Calculated properties

When Sn2WO5 (space group C2/m) is calculated with r2SCAN+rVV10, the hole self-trapping energy is 0.40 eV and the depth of the self-trapped hole's level is 1.33 eV. When Pt3SnTl2 (space group P63/mmc, no. 194) is calculated with r2SCAN+rVV10, the volume is 21.1 Å³/atom. When HfZr2C3 (space group I4/mmm) is calculated with r2SCAN, the density of states within about 0.2 eV of the Fermi level is 0.121 states/eV per atom, the Drude plasma energy (mean over directions) is 3.106 eV, the Drude plasma energy (in the basal plane) is 3.076 eV, the Drude plasma energy (along c) is 3.164 eV, the resistivity times mean free path, ρλ (mean over directions) is 34.00 10⁻¹⁶ Ω m² and the resistivity times mean free path, ρλ (in the basal plane) is 35.30 10⁻¹⁶ Ω m². We ran r2SCAN on Cs2F7Pa (space group P63mc, no. 186) and found that its computed band gap is 4.96 eV. We ran r2SCAN on Ca2O6ReTc (space group P21, no. 4) and found that its computed least direct gap is 0.87 eV. We ran r2SCAN on B2 AlNi (space group Pm-3m, no. 221) (at 2.5 gigapascals) and found that its density of states within about 0.2 eV of the Fermi level is 0.395 states/eV per atom and its mean Fermi velocity is 7.608 10⁵ m/s. We ran r2SCAN+rVV10 on AgRhRuBr6 (space group Fdd2) and found that its density is 5.81 g/cm³, its energy above competing phases is 71 meV/atom and its cohesive energy is 3.13 eV/atom. We ran HSE06 on Nd(OH)2Cl (space group P21/m) (remark: 4f levels left out) and found that its computed band gap is 6.46 eV. We ran a calculation of effective masses (r2SCAN on HSE06's structure, without spin-orbit coupling) on CaCdO6Sn2 (space group Imm2, no. 44) and found that its hole mass in the lightest direction is 1.83 mₑ, its hole mass in the heaviest direction is 10.09 mₑ, its holes' distance to the next band at their edge is 0.32 eV, its least vertical distance from the electrons' band to the next, near its edge, in r2SCAN is 2.88 eV and its holes' least distance to the next band, among the states near their edge is 0.02 eV. We ran r2SCAN on antifluorite K2S and found that its density is 1.80 g/cm³, its energy above competing phases is -188 meV/atom and its cohesive energy is 2.82 eV/atom. As measured, it has a density of 1.8 g/cm³ (fluorite, X-ray) and a cohesive energy of 199.9 kcal/mol. When As2Ba3O2Zn2 (space group C2/m, no. 12) is calculated with r2SCAN, the volume is 22.4 Å³/atom. We ran r2SCAN+rVV10 on BiPoTh (space group P4/nmm, no. 129) and found that its volume is 32.5 Å³/atom.